First-principles data

r2SCAN+rVV10 shifted to the HSE06 gap predicts that monoclinic YBa3As3 (P2_1/c) has a long-wavelength limit of the optical refractive index n_∞ of 2.69, a high-frequency relative permittivity of 7.24, a RI at 589 nm of 3.52, an optical birefringence (λ → ∞) of 0.070, a birefringence at 589 nm of 0.400 and a direct absorption onset at α = 1 μm⁻¹ of 2.05 eV.